Calculated properties

compound	theory	freeze-out temperature [K]
Ge-doped GaAs (1.3×10¹⁴ cm⁻³) under +0.315% strain	effective-mass theory with HSE06 parameters and dopant level, in ionisation statistics	47.5